DFT results

CoCuAl₂ (Cmmm) by EAM (force field) -> conventional cell volume (24 atoms) 395.0 Å³
Ca₂IrH₅ (I4mm) by r²SCAN -> unit-cell volume (16 atoms) 188.0 Å³
LiTiPdAl (F-43m) by vdW-DF-cx -> cell volume 230.1 Å³, number of formula units Z 4, volume per atom 14.38 Å³
zinc-blende GaP (F4̄3m) by DFT-LDA -> unit cell volume (Z = 4) 156.9 Å³